DFT results

compound & space group & functional & plasma energy of the free electrons [eV] \\
\hline
Tb-Zn-Al compound Tb$_4$Zn$_3$Al & Im$\bar{3}$m & r2SCAN, from the optical spectrum & 3.85 \\
Mo$_2$C$_8$O$_2$NCl$_4$ & P2/m & r2SCAN, from the optical spectrum & 3.46 \\
Mg-Pd compound Mg$_2$Pd & Fd$\bar{3}$m & r2SCAN, from the optical spectrum & 4.45 \\
Sr-Cd compound Sr$_2$Cd$_{17}$ & R$\bar{3}$m & r2SCAN, from the optical spectrum & 4.34 \\